DFT results

| compound | space group | method | result |
|---|---|---|---|
| SrBa2TeO6 | R-3 | DFT-r2SCAN | mean Bader basin volume (Ba) 24.0 Å³; mean Bader basin volume (Sr) 15.2 Å³; mean Bader basin volume (Te) 8.3 Å³; mean Bader basin volume (O) 14.6 Å³ |
| Cr2ScBiO6 | R3 | r²SCAN+U | mean Bader basin volume (Bi) 16.3 Å³; mean Bader basin volume (Sc) 9.0 Å³; mean Bader basin volume (Cr) 7.7 Å³; mean Bader basin volume (O) 12.0 Å³ |
| Ti2Zr3 | C2/c | DFT-r2SCAN | mean Bader basin volume (Zr) 22.3 Å³; mean Bader basin volume (Ti) 19.1 Å³ |
| Sr3Au | Pnma | DFT-r2SCAN | mean Bader basin volume (Sr) 34.7 Å³; mean Bader basin volume (Au) 62.1 Å³ |